First-principles data

According to r²SCAN+rVV10, CrKAs$_{2}$OSe$_{6}$ (space group C2) has an energy above hull of 156 meV/atom, a cohesive energy of 3.29 eV/atom and a density of 4.15 g/cm³.